1. SrPt2SnSb (P2_1/m, no. 11): r2SCAN volume of the unit cell 234.3 Å³, number of formula units Z 2
2. KCdCO3F (P-6m2): PBE volume of the unit cell 101.9 Å³, number of atoms in the cell 7
3. W4Mo (Fmmm, no. 69): PBEsol volume of the unit cell 312.5 Å³, number of formula units Z 4, volume per atom 15.62 Å³
4. Gd3SbO7 (Cmcm): r2SCAN volume of the unit cell (Z = 4) 603.2 Å³, volume per atom 13.71 Å³
5. Cu2ZrSe3 (C2/m, no. 12): r2SCAN volume of the unit cell 509.3 Å³, number of formula units Z 4, volume per atom 21.22 Å³
6. MgCd3Te3Se (Pm, no. 6): PBEsol volume of the unit cell (8 atoms) 258.9 Å³
7. tetragonal LaC2: r2SCAN volume of the unit cell (6 atoms) 102.8 Å³
8. CaMg (Pnma, no. 62): PBEsol volume of the unit cell 242.7 Å³, number of atoms in the cell 8
9. BiCdO3 (R3): vdW-DF3-opt2 volume of the unit cell (hexagonal axes, Z = 6) 439.2 Å³
10. Pt5ZnSi (P4/mmm, no. 123): r2SCAN volume of the unit cell 106.0 Å³, number of formula units Z 1
11. Cd2ZnSe3 (Cm, no. 8): HSE06 volume of the unit cell 324.0 Å³, number of atoms in the cell 12
12. Y2Rh3PdIn2 (P3m1): r2SCAN volume of the unit cell 156.2 Å³, number of atoms in the cell 8
13. GaGeSb (R-3m, no. 166): r2SCAN volume of the unit cell (hexagonal axes, 18 atoms) 484.8 Å³
14. SrPbRu2O6 (Imm2): PBE volume of the unit cell (Z = 2) 250.7 Å³, volume per atom 12.54 Å³
15. InScPI (P4mm, no. 99): optB88-vdW volume of the unit cell (Z = 1) 122.9 Å³, volume per atom 30.73 Å³
16. CsCl-type MnPd: r2SCAN (remark: not the ground state) volume of the unit cell (2 atoms) 30.17 Å³, volume per atom 15.08 Å³
17. CoPt6Sn (P4/mmm, no. 123): r2SCAN volume of the unit cell (Z = 1) 123.9 Å³
18. C (Fd-3m, no. 227): BLYP volume of the unit cell (8 atoms) 48.03 Å³
19. La2Co6Ni11C3 (R-3m, no. 166): r2SCAN volume of the unit cell (hexagonal axes) 791.3 Å³, number of formula units Z 3
20. SrPt (Cmcm, no. 63): r2SCAN volume of the unit cell 211.4 Å³, number of atoms in the cell 8
21. CaMgLa4S6 (P2/m): r2SCAN volume of the unit cell 287.2 Å³, number of atoms in the cell 12
22. CsRb2Ag3BiSb (R3m, no. 160): r2SCAN volume of the unit cell (hexagonal axes, 24 atoms) 852.6 Å³
23. Ba2SbO6 (Fm-3m, no. 225): TM volume of the unit cell 569.0 Å³, number of formula units Z 4, volume per atom 15.80 Å³
24. La2Cu2O5 (P4_2/m, no. 84): r2SCAN+U volume of the unit cell 245.2 Å³, number of atoms in the cell 18, volume per atom 13.62 Å³
25. SrCd (Pm-3m, no. 221): PBE volume of the unit cell 67.72 Å³, number of formula units Z 1
26. MnGaGe (P4/nmm, no. 129): r2SCAN volume of the unit cell (Z = 2) 97.08 Å³, volume per atom 16.18 Å³
27. Rb2Ra2SO2 (C2/m, no. 12): LDA volume of the unit cell (Z = 2) 420.7 Å³, volume per atom 30.05 Å³
28. K2PtO2 (Cmc2_1, no. 36): PBEsol volume of the unit cell (Z = 4) 330.6 Å³
29. AgO4I (I-42m, no. 121): PBE+D3(BJ) volume of the unit cell (Z = 2) 196.4 Å³, volume per atom 16.37 Å³
30. Mg3Be13N11 (P63/mmc): PBEsol volume of the unit cell 393.1 Å³, number of formula units Z 2
31. D03 Fe3Ge: CHGNet 0.3.0 (machine-learned potential) volume of the unit cell (Z = 4) 188.7 Å³
32. HfN (P6_3mc, no. 186): revPBE volume of the unit cell (Z = 2) 60.36 Å³